Computed values

Within PBE+U, Ag₅VO₄ in Pmn2₁ is found to have a cell volume of 323.2 Å³ and a number of formula units Z of 2. Within DFT (r2SCAN), CaLu2 in Fd-3m is found to have a cell volume of 831.8 Å³ and a number of atoms in the cell of 24. YScAl₆ in P4/mmm was studied in DFT (PBEsol), where its cell volume equals 142.7 Å³ and its number of formula units Z equals 1. Li4HgS3 in Cc was studied in HSEsol, where its cell volume equals 607.0 Å³ and its number of formula units Z equals 4. Hf₃Co₂Cu₃ in P6̄2m was studied in DFT (r2SCAN), where its cell volume (Z = 1) equals 121.1 Å³ and its volume per atom equals 15.13 Å³. Within r2SCAN+SOC, InScY4Sb6 in Cm is found to have a cell volume of 854.1 Å³, a number of formula units Z of 2 and a volume per atom of 35.59 Å³. Within DFT (r2SCAN), BaLa₃SbSi₃O₁₃ in P2₁ is found to have a cell volume (42 atoms) of 618.7 Å³ and a volume per atom of 14.73 Å³. Within DFT (PBEsol), SnPb₅S₆ in P3̄1m is found to have a cell volume (12 atoms) of 308.1 Å³. NbMoPtAl₅ in Pmm2 was studied in BEEF-vdW, where its cell volume (8 atoms) equals 124.7 Å³. MgInBr₃ in Pnma was studied in DFT (r2SCAN), where its cell volume (20 atoms) equals 587.8 Å³. Ir₃CuAl₄ in P4/mmm was studied in optPBE-vdW, where its cell volume equals 109.9 Å³ and its number of formula units Z equals 1. Within DFT (r2SCAN), MnCuZn₂Sb₂ in P4̄m2 is found to have a cell volume of 109.5 Å³ and a number of formula units Z of 1. Within GFN1-xTB (tight binding), SnSi₂ in Fm3̄m is found to have a cell volume (Z = 4) of 261.9 Å³. Within r2SCAN+U+rVV10, LiTiV₂F₁₅ in R3c is found to have a cell volume (hexagonal axes, 114 atoms) of 1345 Å³. Within DFT (r2SCAN), Sr₁₂Ni₄O₁₉ in Pmmm is found to have a cell volume of 494.2 Å³ and a number of formula units Z of 1. Within DFT (PBEsol), AuSnSb in F-43m is found to have a cell volume (Z = 4) of 304.2 Å³. Rh₃Be₂Ge in P3̄m1 was studied in DFT (r2SCAN), where its cell volume (6 atoms) equals 70.14 Å³. GeSiC₂ in P4̄m2 was studied in DFT (r2SCAN), where its cell volume equals 44.41 Å³ and its number of formula units Z equals 1. Within hybrid DFT (HSE06), Ba3P6O6N8 in P-3 is found to have a cell volume of 302.4 Å³, a number of atoms in the cell of 23 and a volume per atom of 13.15 Å³. Within r2SCAN+rVV10, Cs₂S (caesium sulphide) in Fm3̄m is found to have a cell volume of 525.8 Å³ and a number of atoms in the cell of 12. Within DFT (r2SCAN), RuRh in P6̄m2 is found to have a cell volume of 27.20 Å³ and a number of formula units Z of 1. Within MACE-MPA-0 (machine-learned potential), AlHf₂Ti in P4/mmm is found to have a cell volume (Z = 1) of 77.39 Å³. W₂Co₃Ag₃ in Amm2 was studied in DFT-LDA, where its cell volume (Z = 2) equals 219.2 Å³. SrCaS₆ in P4̄ was studied in r2SCAN+SOC, where its cell volume (8 atoms) equals 172.4 Å³ and its volume per atom equals 21.55 Å³.